First-principles data

Formula & Symmetry & System & Method & Remark & Result & lab value \\
\hline
TiNiSn(110)/AlGaAs$_2$(100) [zincblende (110)] interface & - & - & r2SCAN+rVV10 & - & W$_{sep}$ 2.63 J/m²; shortest distance across the interface 2.33 Å; dipole potential step across the interface 0.274 eV & - \\
YNi$_3$Zn$_2$ & Cmmm, no. 65 & - & rVV10+U & - & density of states within about 0.4 eV of the Fermi energy 0.532 states/eV per atom & - \\
ZnAs2 & P21/c & - & r2SCAN+D3 & - & E$_{form}$ -0.20 eV per atom & formation enthalpy = -41.8 kJ/mol (single crystal, 298.15 K) \\
Ca$_3$Au$_8$Si$_3$ & C2/m, no. 12 & - & r2SCAN & - & K$_0$ 90 GPa & - \\
Tl2Mn3O8 & C2/m & - & HSE06 & - & largest sphere-integrated Mn moment magnitude 3.30 μ_B & - \\
BaCaIrAgN & Imma, no. 74 & (001) plane strained biaxially by +0.5% & HISS+SOC & - & calculated E$_g$ 0.00 eV & - \\
Rb2Cu3NiF12 & R-3m & - & HSE06 & - & largest sphere-integrated Ni moment magnitude 1.74 μ_B; largest sphere-integrated Cu moment magnitude 1.17 μ_B; largest sphere-integrated F moment magnitude 0.16 μ_B & - \\
Li$_2$Mg$_3$TiO$_6$ & C2/m, no. 12 & - & r2SCAN & - & [101]-direction electron mass 1.3 m₀; m$_e$* along b 2.3 m₀; [10−1]-direction electron mass 7.8 m₀ & - \\
Hf$_3$Si$_2$ & P4/mbm, no. 127 & neutral vacant hafnium site (VHf), 2a position, fractional coordinates 0, 0, 0, hafnium-rich environment & r2SCAN & - & E$_{form}$ 3.49 eV & - \\
YZnGa$_2$ & Cmcm, no. 63 & - & r2SCAN & - & product of resistivity and electron mean free path along the least favourable axis 18.9 ×10⁻¹⁶ Ω m² & - \\
In$_4$SbAs$_3$ & P-43m, no. 215 & - & r2SCAN+rVV10 & - & C11 78.4 GPa; C12 44.2 GPa; C44 35.0 GPa & - \\
Rb$_2$Ag$_2$ZrSe$_3$S & P1, no. 1 & - & r2SCAN+rVV10 & - & principal component of the electric field gradient at the zirconium site -1.26 ×10²¹ V/m²; Zr-site field-gradient asymmetry parameter 0.09; Zr quadrupolar coupling constant C$_Q$ (absolute value) 5.37 MHz; highest NQR transition frequency for Zr 1.61 MHz; principal component of the electric field gradient at the sulfur site 5.52 ×10²¹ V/m²; S-site field-gradient asymmetry parameter 0.69 & - \\
WMo$_3$S$_8$ & P-6m2, no. 187 & - & r2SCAN and r2SCAN+rVV10 & signs depend on the cell's orientation & ionic contribution to the electro-optic coefficient r$_{22}$ -0.01 pm/V & - \\
Ge$_3$Si$_{11}$ & R3m, no. 160 & - & PET-OMAD-S (machine-learned potential) & - & volume 20.5 Å³ per atom & - \\
BaPd$_4$Pt & Cmmm, no. 65 & - & r2SCAN & - & C44 62.2 GPa; C55 51.8 GPa; C66 40.8 GPa & - \\
Ca2Si5N8 & Cc & - & r2SCAN+rVV10 & - & volume 11.9 Å³ per atom & - \\
Zn2In2Bi & P4/mbm & - & r2SCAN & - & product of resistivity and electron mean free path along the least favourable axis 12.3 ×10⁻¹⁶ Ω m² & - \\
MnCu$_2$Au$_2$ & C2/m, no. 12 & - & r2SCAN & - & on-site magnetic moment m_Mn 4.09 μ_B; on-site magnetic moment m_Au 0.05 μ_B & - \\
FeInCrF$_6$ & C2, no. 5 & - & HSE06 & - & calculated E$_g$ 3.18 eV & - \\
Ni$_3$P$_2$Se$_8$ & P-3m1, no. 164 & - & r2SCAN+rVV10 & - & calculated monolayer bandgap E$_g$ 0.96 eV & - \\
Sr$_2$Mg$_{15}$Al$_2$ & R-3m, no. 166 & - & r2SCAN & - & electron count per formula unit in the interstitial region 11.85 & - \\
C$_{16}$H$_{12}$CdN$_2$O$_8$ & P2/c, no. 13 & - & r2SCAN+rVV10 & - & C46 4.8 GPa & - \\
Gd$_2$NiPtO$_6$ & P2$_1$/c, no. 14 & - & r2SCAN+U & - & modulus of the Gd atomic spin moment with SO coupling 6.82 μ_B; modulus of the Ni atomic spin moment with SO coupling 1.66 μ_B; total m$_s$ (with SOC) 1.99 μB per formula unit & - \\
CoK₂O₁₀P₂W & P4₁2₁2 & - & r2SCAN+U & - & volume 14.3 Å³ per atom & - \\
Cs$_2$Sr$_2$SbAs & P4mm, no. 99 & - & r2SCAN & - & E$_{form}$ -1.00 eV per atom & - \\
PbMg$_8$Si$_7$F$_{48}$(101) slab & P1, no. 1 & - & r2SCAN & may be polar & surface energy per unit area 0.57 J/m² & - \\
RbYO2 & R-3m & at 300 K & r2SCAN & - & phonon thermal conductivity (κ$_{ph}$) 7.7 W/m·K; isotopically pure κ$_{ph}$ 7.8 W/m·K; lattice thermal conductivity κ$_L$ for 100 nm grains 5.9 W/m·K; lattice heat diffusivity 3.7 mm²/s; volumetric heat capacity at constant volume 2.11 MJ/(m³ K); heat-capacity-weighted anharmonic linewidth (% of frequency) 1.7 & - \\
TiRh & P4/mmm & - & r2SCAN & - & ε″ (interband, 0.5 eV) 42; ε″ (interband, 0.75 eV) 32; ε″ (interband, 1 eV) 25; ε″ (interband, 1.25 eV) 30; ε″ (interband, 1.5 eV) 30; ε″ (interband, 2 eV) 20 & - \\
skutterudite IrP$_3$ & - & - & r2SCAN & - & convex hull distance ΔE$_{hull}$ 0.0 meV per atom; crystal binding energy relative to isolated atoms 5.07 eV per atom; density 7.28 g/cm3; formation energy with SOC -0.740 eV per atom & density = 7.36 g/cm³ (skutterudite, 298 K, X-ray density) \\
alpha-Na$_2$MoO$_4$(110) slab & - & - & r2SCAN & - & surface energy per unit area 0.64 J/m² & - \\
BaCaAg$_3$ & Cmcm, no. 63 & - & r2SCAN & - & product of resistivity and electron mean free path along the least favourable axis 26.5 ×10⁻¹⁶ Ω m² & - \\
Er(0001)/BeO(0001)A interface & - & - & r2SCAN+rVV10 & this method failed a lab check: work of separation & W$_{sep}$ 2.31 J/m² & - \\